DFT results

## CsCl-type GaRu
r2SCAN meta-GGA results
SC gap: 0.17 meV
λL: 32 nm
superconducting coherence length: 470 nm
electronic specific heat coefficient γ including electron-phonon enhancement: 6.2 mJ/(K² mol of formula units)
sum of the spin-up and spin-down DOS at the Fermi energy: 0.88 per eV per atom
plasma energy ħω_p: 7.6 eV

## monoclinic V₂SnBaO₈ [C2/m]
r2SCAN meta-GGA results
vanadium electric field gradient (Vzz): 1.58 ×10²¹ V/m²
η of the EFG at V: 0.68
magnitude of CQ(V): 1.99 MHz
highest V NQR frequency: 0.405 MHz

## hexagonal Zn₄MgY [P6/mmm]
r2SCAN meta-GGA results
position of the reflectivity dip: 580 nm
dip reflectivity R_dip: 45 %

## monoclinic BaSiS₃ [P2₁/c]
r²SCAN+rVV10 results
shear modulus μ: 15 GPa
E: 39 GPa

## cubic ThTe [Pm3̄m]
r²SCAN+rVV10 results
shortest Th–Te distance: 3.33 Å

## tetragonal PbGe₅ [P4̄m2]
HSE06 hybrid DFT results
lowest ω_opt(Γ) (< 0 if imaginary): 29.32 1/cm

## AuSb₂S₂, Te(Sb) (5-fold site) in a sheet, 1-in-8 replacement
MS-PBEl results
remark: doubtful
work function: 4.55 eV

## cubic PtTiSi [F4̄3m], (001) in-plane biaxial strain of +1%
PBEsol+DMFT results
largest long-lived d-shell local moment in the paramagnetic state: 0.019 Bohr magnetons
maximum instantaneous local moment of a d shell: 1.574 Bohr magnetons